Computed values

Al3NP2 (space group P3m1)
functional: WC
Hill-averaged shear modulus G_H: 47.32 GPa
Young's modulus (Voigt–Reuss–Hill average): 123.1 GPa
elastic tensor component C11: 162.3 GPa
elastic tensor component C12: 69.08 GPa
elastic tensor component C13: 59.91 GPa
elastic tensor component C33: 231.6 GPa

cubic KRbAgRhF6 (space group F-43m)
functional: WC
Hill-averaged shear modulus G_H: 12.03 GPa
Young's modulus (Voigt–Reuss–Hill average): 33.62 GPa
largest normal-mode wavenumber at the simulation cell's Brillouin-zone center: 514.3 1/cm
Poisson's ratio (Voigt–Reuss–Hill average): 0.398
polycrystalline longitudinal sound velocity: 3.908 km s⁻¹
isotropic aggregate V_S: 1.611 km s⁻¹

cubic Pd4AlGa3 (space group Im-3m)
functional: MACE-MPA-0 (machine-learned potential)
Hill-averaged shear modulus G_H: 17.75 GPa
Young's modulus (Voigt–Reuss–Hill average): 50.99 GPa
largest normal-mode wavenumber at the simulation cell's Brillouin-zone center: 220.8 1/cm
E_mix (ref. PdAl and PdGa, both Pm-3m): 3.884 meV/atom
Poisson's ratio (Voigt–Reuss–Hill average): 0.436
polycrystalline longitudinal sound velocity: 4.109 km s⁻¹

cubic Cs2NaLuI6 (space group Fm-3m)
functional: N12
Hill-averaged shear modulus G_H: 6.37 GPa
Young's modulus (Voigt–Reuss–Hill average): 16.28 GPa
elastic tensor component C11: 24.77 GPa
elastic tensor component C12: 5.98 GPa
elastic tensor component C44: 4.89 GPa

rhombohedral GaAl4PAs4 (space group R3m)
functional: MACE-MPA-0 (machine-learned potential)
Hill-averaged shear modulus G_H: 36.64 GPa
Young's modulus (Voigt–Reuss–Hill average): 95.81 GPa
elastic tensor component C11: 141.6 GPa
elastic tensor component C12: 59.68 GPa
elastic tensor component C13: 48.99 GPa
elastic tensor component C33: 148.1 GPa

orthorhombic PdZn5 (space group Amm2)
functional: SevenNet-l3i5 (machine-learned potential)
Hill-averaged shear modulus G_H: 14.85 GPa
Young's modulus (Voigt–Reuss–Hill average): 42.46 GPa
Poisson's ratio (Voigt–Reuss–Hill average): 0.429
polycrystalline longitudinal sound velocity: 3.849 km s⁻¹
isotropic aggregate V_S: 1.353 km s⁻¹
θ_D^el: 186.5 K

trigonal TaNb4VC3 (space group P3m1)
functional: PET-OMat-S (machine-learned potential)
Hill-averaged shear modulus G_H: 85.43 GPa
Young's modulus (Voigt–Reuss–Hill average): 226.2 GPa
elastic tensor component C11: 388.5 GPa
elastic tensor component C12: 122.7 GPa
elastic tensor component C13: 127.5 GPa
elastic tensor component C33: 391.0 GPa

tetragonal CsGeN (space group P4/nmm)
functional: PET-MAD-S 1.6+D3(BJ) (machine-learned potential)
Hill-averaged shear modulus G_H: 6.42 GPa
Young's modulus (Voigt–Reuss–Hill average): 16.19 GPa
Poisson's ratio (Voigt–Reuss–Hill average): 0.261
polycrystalline longitudinal sound velocity: 2.297 km s⁻¹
isotropic aggregate V_S: 1.306 km s⁻¹
θ_D^el: 135.8 K